AlGa7As4Sb4 (Pm, no. 6)
functional: PET-MAD-S 1.6 (machine-learned potential)
volume of the unit cell: 413.1 Å³
number of formula units Z: 1

PtC10N2H8Cl4 (P-1, no. 2)
functional: r²SCAN+rVV10
conventional cell volume (25 atoms): 327.8 Å³

TiNiCu2 (P4/nmm, no. 129)
functional: GGA-PBEsol
unit cell volume (8 atoms): 97.94 Å³

TiAs2O7 (P2_1/c, no. 14)
functional: r²SCAN
unit-cell volume (Z = 4): 548.8 Å³
volume per atom: 13.72 Å³

ScCdSbTe (P4/mmm, no. 123)
functional: r²SCAN+rVV10
unit cell volume: 106.5 Å³
number of formula units Z: 1
volume per atom: 26.62 Å³

Ba2IrO4 (I4/mmm, no. 139)
functional: r²SCAN
cell volume V (Z = 2): 214.7 Å³
volume per atom: 15.34 Å³

Ge3Ir2Te3 (R-3, no. 148)
functional: r²SCAN+rVV10
unit cell volume (hexagonal axes): 1086 Å³
number of atoms in the cell: 48
volume per atom: 22.62 Å³

ZrTiGeSi3 (C2, no. 5)
functional: PET-OMat-S (machine-learned potential)
cell volume V (12 atoms): 192.0 Å³

MgHgSe2 (Cm)
functional: GGA-PBEsol
unit-cell volume: 440.4 Å³
number of formula units Z: 4

La2PS (P4/mmm, no. 123)
functional: r²SCAN+rVV10
conventional cell volume (Z = 1): 105.6 Å³

Zr2TiCr12Fe (P-6m2, no. 187)
functional: GGA-PBE
conventional cell volume (Z = 1): 218.1 Å³

La6InPb2 (P-62m)
functional: r²SCAN
cell volume (Z = 1): 310.9 Å³
volume per atom: 34.54 Å³

LiCuO2 (C2/m, no. 12)
functional: r²SCAN+rVV10
conventional cell volume: 73.06 Å³
number of formula units Z: 2

CoFe (P-6m2, no. 187)
functional: PET-OMat-S (machine-learned potential)
remark: not the ground state
cell volume V: 19.98 Å³
number of atoms in the cell: 2

SnBr2 (P4_2/mnm, no. 136)
functional: DFT-LDA
unit cell volume: 209.0 Å³
number of atoms in the cell: 6

Rb2HfI6 (P-3m1, no. 164)
functional: r²SCAN+rVV10
unit cell volume: 374.4 Å³
number of formula units Z: 1